crystal	method	remark	W<sub>sep</sub> [J m⁻²]	metal–substrate work of adhesion W<sub>a</sub> (not exceeding 2σ_metal) [J m⁻²]	angle of contact [degrees]
La(111) bonded to Sc<sub>2</sub>Si<sub>2</sub>O<sub>7</sub>(111)	r2SCAN+rVV10	this method failed its lab check	1.70	1.70	4